{"compound": "Y4PtIn3 intermetallic", "space_group": "P4/mmm", "system": "Pd dopant on a Pt site (PdPt), 1 of 4 replaced", "method": "HSE06", "energy of substitution [eV]": 0.53}
{"compound": "Ba2AgAu3Bi4 intermetallic", "space_group": "P-4m2", "method": "r2SCAN+rVV10", "imaginary dielectric function ε_2 (interband only) at 3 eV": 14, "imaginary dielectric function ε_2 (interband only) at 5 eV": 6.8}
{"compound": "crystalline Os3Nb/amorphous Al2O3 interface", "method": "r2SCAN with HSE06 band edges", "remark": "a learned potential made the glass; doubtful", "Schottky barrier Φ_p [eV]": 3.785}
{"compound": "Al2In2SbTe3", "space_group": "Imm2", "method": "PET-OMat-S (machine-learned potential)", "average volume per atom [Å^3/atom]": 27.8}
{"compound": "Y4SnSb2Se", "space_group": "P2/m", "method": "r2SCAN+rVV10", "average volume per atom [Å^3/atom]": 28.3}
{"compound": "lanthanum rhodium phosphide La3Rh7P2", "space_group": "Cmmm", "method": "r²SCAN", "shear modulus G [GPa]": 51.5, "modulus of elasticity in tension [GPa]": 138, "ν": 0.34, "crystallographic density D_x [g/cm3]": 9.20, "bulk modulus of elasticity [GPa]": 146, "universal anisotropic index": 0.20}
{"compound": "GaAlAs2", "space_group": "Pna21", "method": "r²SCAN", "shear modulus G [GPa]": 45, "modulus of elasticity in tension [GPa]": 113}
{"compound": "BaAlGeF", "space_group": "P4/nmm", "system": "at 300 kelvin", "method": "r²SCAN", "intragrain lattice thermal conductivity along a for a grain size of 100 nm [W/(m K)]": 5.4, "phonon thermal conductivity in the b direction inside one 100 nm grain [W/(m K)]": 5.4, "lattice thermal conductivity along the c axis within a single 100 nm grain [W/(m K)]": 1.7}